We ran DFT-r2SCAN on tetragonal GaIr$_{6}$Ru (P4/mmm) and found that its shear modulus is 178 GPa, its Young's modulus is 452 GPa, its Poisson ratio is 0.27, its density is 19.5 g/cm³, its hydrostatic bulk modulus is 332 GPa and its universal anisotropy index is 0.15.